DFT results

PBE0 run on β-Ga2O3 [C2/m], Zn_Ga–Hf_Ga finished: E_bind (positive if bound) for Hf_Ga^+ + Zn_Ga^0 -> (Hf_Ga–Zn_Ga)^+ = 0.16 eV, E_bind (positive if bound) for Hf_Ga^+ + Zn_Ga^- -> (Hf_Ga–Zn_Ga)^0 = 0.56 eV